First-principles data

At the DFT-r2SCAN level, stannite copper zinc germanium selenide (I-42m) shows a conventional cell volume (Z = 2) of 348.4 Å³ and a volume per atom of 21.77 Å³.

According to optB88-vdW, SnPt<sub>5</sub> (P-1) has a conventional cell volume of 99.93 Å³ and a number of formula units Z of 1.

At the optB88-vdW level, NiAs-type molybdenum mononitride shows a conventional cell volume of 40.73 Å³ and a number of formula units Z of 2.

At the r2SCAN+rVV10 level, PbBr2 (P3m1) shows a conventional cell volume of 316.0 Å³ and a number of formula units Z of 3.

At the DFT-HSE06 level, Au<sub>8</sub>WTa (Cmmm) shows a conventional cell volume of 344.0 Å³ and a number of atoms in the cell of 20.

According to r2SCAN+rVV10, BaPd(OH)4 (I4cm) has a conventional cell volume (40 atoms) of 460.4 Å³.

According to HSE06+D3(BJ), SnHf<sub>2</sub>S<sub>2</sub>Se<sub>4</sub> (P3m1) has a conventional cell volume (Z = 1) of 207.8 Å³.

According to DFT-PBE, cesium tetrabromocadmate (Fd-3m) has a conventional cell volume of 2630 Å³ and a number of formula units Z of 8.